Computed values

Within DFT (PBEsol), the scandium hafnium nitride ScHfN (space group P3m1) is found to have a bulk modulus K of 133 GPa.
Within DFT (r2SCAN), DyNbO4 (space group C2/c) is found to have an electronic dielectric constant of 4.50, an ionic dielectric constant ε_ion of 14.9, a refraction index of 2.12, a birefringence Δn of 0.114, a sub-bandgap reflectance of 0.129 and a high-frequency polarizability α_∞ of 9.45 Å³ per formula unit.
Within DFT (r2SCAN), BaO4S (space group Cmcm) is found to have a strongest infrared line wavenumber of 1122 cm⁻¹, an integrated intensity of the strongest infrared absorption band of 913 km/mol, a total intensity of the IR-active modes of 3368 km/mol and a highest polar longitudinal optical phonon frequency of 1201 cm⁻¹.
Within DFT (r2SCAN), InNaO12P3Ta (space group R3c) is found to have an occupation n_3p per P atom of 1.0, a mean energy of the filled phosphorus 3p states measured from the valence band edge of -5.14 eV, an occupation n_2p per O atom of 5.0 and a mean energy of the filled oxygen 2p states measured from the valence band edge of -2.89 eV.
C18H14O (space group P21) was studied in r²SCAN+rVV10, where its O-site V_zz equals -16.0 ×10²¹ V/m², its electric field gradient asymmetry η at the oxygen nucleus equals 0.95, its O quadrupolar coupling constant C_Q (absolute value) equals 9.93 MHz and its highest nuclear quadrupole resonance frequency of oxygen equals 2.65 MHz.
Within r²SCAN+rVV10, the K-Li-In-Bi compound K2LiInBi2 (space group Ibam) is found to have a m_e*[100] of 0.36 m₀, an electron m* (∥ c) of 0.88 m₀ and an electron effective mass along b of 1.0 m₀.
Within DD-r²SCANH, the calcium hafnium oxide Ca2Hf7O16 (space group R-3) is found to have a calculated E_g of 6.86 eV.
the gold niobium selenide AuNb8Se20 (space group C2/m) was studied in hybrid DFT (HSE06), where its maximum absolute local magnetic moment on Nb (atomic-sphere integration) equals 0.31 μ_B.
Within DFT (PBEsol), a Te(Se) center in Cu2PSe4 (space group I-42m) (site fraction 1/20) is found to have a ΔE_sub of 0.32 eV.
the rubidium potassium tungsten sulfide Rb2KWS4 (space group I-4) was studied in r²SCAN+rVV10, where its calculated minimum direct band gap equals 0.35 eV and its calculated band gap with SOC equals 0.10 eV.
Within DFT (r2SCAN), the Hf-Mn-Ir compound Hf3MnIr2 (space group P4/mmm) is found to have a mean Hf Bader volume of 12.9 Å^3, a mean Mn Bader volume of 16.9 Å^3 and a mean Ir Bader volume of 22.5 Å^3.
N2Te3Y4 (space group C2/m) was studied in DFT (r2SCAN), where its modulus of rigidity equals 30 GPa and its elastic modulus equals 76 GPa.
the La-Ni-Al compound La6NiAl2 (space group P-62m) was studied in DFT (r2SCAN), where its mean La Bader volume equals 28.7 Å^3, its mean Ni Bader volume equals 24.2 Å^3 and its mean Al Bader volume equals 34.0 Å^3.
NbNi3 on GaAs(001) was studied in r²SCAN with HSE06 band edges (remark: this method failed its lab check), where its electron Schottky barrier equals 0.72 eV and its hole Schottky barrier equals 0.50 eV.
the Ac-Th-Bi compound Ac3ThBi4 (space group Cmmm) was studied in r²SCAN with the coupling to phonons, where its Sommerfeld constant γ from r2SCAN equals 7.01 mJ/(mol K²).
Within r²SCAN + SOC, electrons in Al5C3N (space group P63/mmc) is found to have a thermopower S with 1e+18 carriers/cm³ at room temperature of -472 μV K⁻¹, a thermopower S with 1e+19 carriers/cm³ at room temperature of -278 μV K⁻¹, a thermopower S with 1e+20 carriers/cm³ at room temperature of -112 μV K⁻¹ and a thermopower S with 1e+21 carriers/cm³ at room temperature of -28 μV K⁻¹.